First-principles data

According to r²SCAN, intermetallic Ca<sub>2</sub>Ag (C2/m) has a cell volume V (Z = 4) of 384.4 Å³.
According to PET-OMat-S (machine-learned potential), 27R-SiC (R3m) has a cell volume V (hexagonal axes) of 566.5 Å³, a number of formula units Z of 27 and a volume per atom of 10.49 Å³.
According to r²SCAN, Sn<sub>2</sub>Ge (tin germanide) (P4<sub>2</sub>/ncm) has a cell volume V (12 atoms) of 382.6 Å³.
At the r²SCAN+D3(BJ)-ATM level, AsLa<sub>2</sub>Sb (P4/mmm) shows a cell volume V of 129.0 Å³ and a number of formula units Z of 1.
According to r²SCAN, intermetallic NaPt<sub>3</sub>Ga<sub>2</sub> (P6/mmm) has a cell volume V (Z = 1) of 105.9 Å³ and a volume per atom of 17.65 Å³.
According to r²SCAN+rVV10, LuPS<sub>2</sub>Zn<sub>2</sub> (P6<sub>3</sub>mc) has a cell volume V of 240.5 Å³, a number of atoms in the cell of 12 and a volume per atom of 20.04 Å³.
According to GGA-PBEsol, WVSiN (Pmm2) has a cell volume V of 47.88 Å³, a number of atoms in the cell of 4 and a volume per atom of 11.97 Å³.
According to r²SCAN, Cr<sub>5</sub>WOs<sub>2</sub>S<sub>8</sub> (chromium tungsten osmium sulfide) (P1) has a cell volume V (16 atoms) of 228.0 Å³ and a volume per atom of 14.25 Å³.
At the r²SCAN level, GaLiO<sub>6</sub>Si<sub>2</sub> (Aea2) shows a cell volume V (40 atoms) of 520.4 Å³.
At the r²SCAN+rVV10 level, tricobalt tetraoxide (Co<sub>3</sub>O<sub>4</sub>) (Fd-3m) shows a cell volume V (56 atoms) of 516.3 Å³.
According to r²SCAN, disodium tellurite (Na<sub>2</sub>TeO<sub>3</sub>) (Pma2) has a cell volume V (12 atoms) of 190.6 Å³ and a volume per atom of 15.88 Å³.
According to MACE-MPA-0 (machine-learned potential), YLuSi2O7 (C2/m) has a cell volume V of 575.1 Å³ and a number of formula units Z of 4.
According to r²SCAN, Sc2AsS (P4/mmm) has a cell volume V of 76.52 Å³ and a number of formula units Z of 1.
According to GGA-PBEsol, Hf<sub>2</sub>Ir<sub>2</sub>BiSb (hafnium iridium bismuth antimonide) (P-4m2) has a cell volume V (6 atoms) of 126.5 Å³.
At the r²SCAN level, Na2Be2Si3O9 (Pnma) shows a cell volume V of 754.6 Å³, a number of formula units Z of 4 and a volume per atom of 11.79 Å³.
According to r²SCAN+rVV10, NaInGeSe4 (I-4) has a cell volume V (Z = 2) of 385.3 Å³.
At the GGA-PBE level, ScTlS<sub>2</sub> (scandium thallium sulfide) (P6<sub>3</sub>/mmc) shows a cell volume V (Z = 2) of 188.2 Å³.
At the r²SCAN+rVV10 level, AsCd<sub>2</sub>P<sub>3</sub>Si<sub>2</sub> (C2) shows a cell volume V (16 atoms) of 346.1 Å³ and a volume per atom of 21.63 Å³.
According to r²SCAN+rVV10, nido-pentaborane (B<sub>5</sub>H<sub>9</sub>) (I4mm) has a cell volume V of 255.1 Å³ and a number of formula units Z of 2.
At the GGA-PBEsol level, La<sub>4</sub>OPTe<sub>2</sub> (P2/m) shows a cell volume V (8 atoms) of 213.3 Å³.
According to GGA-PBEsol, MgZnCdO3 (Cm) has a cell volume V (24 atoms) of 316.7 Å³.
At the r²SCAN+rVV10 level, Pb<sub>3</sub>Bi<sub>2</sub>Te<sub>6</sub> (lead bismuth telluride) (P3<sub>1</sub>12) shows a cell volume V of 1166 Å³ and a number of formula units Z of 3.
According to PBE+U, Na<sub>8</sub>Li<sub>6</sub>Fe<sub>2</sub>O<sub>9</sub> (sodium lithium iron oxide) (P1) has a cell volume V of 309.5 Å³, a number of formula units Z of 1 and a volume per atom of 12.38 Å³.
According to MACE-MPA-0 (machine-learned potential), Ba<sub>2</sub>O<sub>6</sub>PSb (Fm-3m) has a cell volume V of 553.6 Å³ and a number of atoms in the cell of 40.